Calculated properties

r2SCAN meta-GGA predicts that monoclinic double perovskite Sr2MnTeO6 has an ω_max(Γ) without LO-TO splitting of 686 cm-1, a fraction of the total IR intensity in the strongest line of 12 %, a band strength A of the most intense infrared absorption of 785 km/mol per formula unit and a total integrated infrared absorption intensity per unit volume of 50.07 km/mol per Å³.